Calculated properties

According to r²SCAN, Mg2Sc3TiS8 (R-3m, No. 166) has a Weiss temperature of 9.4 K.